Calculated properties

According to RPBE, Co3PdB2 [Fmm2] (remark: another spin order may be lower) has a net magnetic moment of 3.20 μB per formula unit.
According to r²SCAN+rVV10, Cu3Mo2Cl9 [R32] has a net moment per formula unit of 0.00 μB.
At the DFT-HSE06 level, ZnScGaO4 [Imma] shows a magnetic moment of 0.00 μB per formula unit.
At the DFT-r2SCAN level, TbHf15Ti16Al16 [P-3m1] (remark: 4f moments left out) shows a net magnetic moment of 0.00 μB per formula unit.
At the DFT-r2SCAN level, scheelite-type lithium gadolinium fluoride shows a total spin moment per formula unit of 0.00 μB.
According to r²SCAN+rVV10, Sc2Ge3Te [Cmcm] has a net moment of 0.00 μB/formula unit.
According to DFT-PBE, Sc5NiSb9 [P4/n] has a net magnetic moment of 0.00 μB per formula unit.
At the DFT-r2SCAN level, Y6RhO12 [R-3] shows a total spin moment of 0.00 μB/formula unit.
According to DFT-HSE06, BaMgO2 [P3_121] has a magnetic moment of 0.00 μB/formula unit.
According to DFT-r2SCAN, ScPdZn [Pnma] has a net magnetic moment of 0.00 μB/formula unit.
At the DFT-r2SCAN level, NaGd2Os5Si5 [P4/nmm] (remark: the magnetic order is undecided) shows a net magnetic moment of 3.79 μB/formula unit.
According to TM, GeCrTe3 [R-3] has a total magnetic moment per formula unit of 3.0 μB.